Li2SnBr6 [R-3] was studied in r2SCAN+rVV10, where its ΔE_hull equals 0.0 meV atom⁻¹, its cohesive energy per atom equals 2.95 eV/atom, its theoretical density equals 4.25 g/cm^3 and its formation energy E_f calculated with spin–orbit coupling (SOC) equals -1.208 eV/atom.

ThK2GeTe4 [P2/m, no. 10] was studied in r2SCAN+rVV10, where its magnitude of e²qQ/h at the Ge site equals 13.2 MHz and its highest Ge NQR frequency equals 2.19 MHz.

Within DFT-HSE06, a (001)-oriented RbPO3 surface [P21/c, no. 14] (t_film = 12.0 Å) is found to have a surface energy of 0.22 J m⁻².

Within DFT-r2SCAN, Ga3Ta5B [P63/mcm, no. 193] is found to have a calculated Eg^SOC of 0.00 eV.

CsCl-type CoSi was studied in MS0, where its calculated electronic band gap equals 0.00 eV.

Ti2Te2S [P21/m, no. 11] was studied in DFT-r2SCAN, where its Ti 3d orbital occupancy per atom equals 2.8, its barycentre of the filled part of the Ti 3d band referenced to the Fermi energy equals -2.37 eV, its Te 5s orbital occupancy per atom equals 1.8, its barycentre of the filled part of the Te 5s band referenced to the Fermi energy equals -11.54 eV, its Te 5p orbital occupancy per atom equals 4.4 and its barycentre of the filled part of the Te 5p band referenced to the Fermi energy equals -3.13 eV.

AuAg2Pt [C2/m, no. 12] was studied in DFT-r2SCAN, where its maximum ρλ over the transport axes equals 12.0 ×10⁻¹⁶ Ω m².

the Cu2ZnSiTe4 (001) (I-42m)/BaMg2Bi2 (0001) (P-3m1) interface was studied in r2SCAN+rVV10, where its ideal work of separation (W_sep) equals 0.785 J m⁻², its minimum interfacial distance equals 2.61 Å and its potential step due to the interface dipole equals 0.299 eV.

Within r2SCAN shifted to the HSE06 gap, ordered Sr0.5Ca1.5LaSbO6 [P1, no. 1] is found to have a principal index of refraction at λ = 589 nm with vibration direction 8° from c of 1.91, a refractive index at 589 nm in a direction 24° from the b axis of 1.93 and an index of refraction at 25° to the a-axis for a wavelength of 589 nm of 1.93.

MgGa2 on GaP(001) was studied in DFT-r2SCAN, where its interfacial energy equals 0.58 J m⁻².

Within r2SCAN+rVV10, Ba3OsN3 [P63/m] is found to have an energy separation to the next conduction band at the CBM of 0.22 eV, a minimum VB1–VB2 splitting over states near the VBM of 0.00 eV, a smallest principal effective mass of holes of 0.88 m_0, a mh* along the heaviest direction of 14.3 m_0, a splitting between the spin-up and spin-down valence band maxima of 0.00 eV and a splitting between the top two valence bands at the VBM of 0.00 eV.

Within r2SCAN+rVV10, Y4SbSe2 [Cmcm, no. 63] is found to have an Y 4d orbital occupancy per atom of 2.2, a barycentre of the filled part of the Y 4d band referenced to the Fermi energy of -2.58 eV, a Sb 5s orbital occupancy per atom of 1.5, a barycentre of the filled part of the Sb 5s band referenced to the Fermi energy of -9.91 eV, a Sb 5p orbital occupancy per atom of 3.8 and a barycentre of the filled part of the Sb 5p band referenced to the Fermi energy of -3.11 eV.